First-principles data

When Pd5ScP in No. 123 is calculated with r2SCAN, the formation energy relative to the convex hull is 0.0 meV per atom, the cohesion energy is 4.79 eV per atom, the D(EF) is 0.25 per eV per atom, the γ_band is 4.06 mJ/(mol K²) and the calculated density is 9.40 g/cm3.

We ran r2SCAN on Ta2ScC3 in No. 71 and found that its formation energy relative to the convex hull is 0.0 meV per atom, its cohesion energy is 7.96 eV per atom, its D(EF) is 0.23 per eV per atom, its γ_band is 3.30 mJ/(mol K²), its calculated density is 10.77 g/cm3 and its formation enthalpy with spin-orbit coupling is -0.826 eV per atom.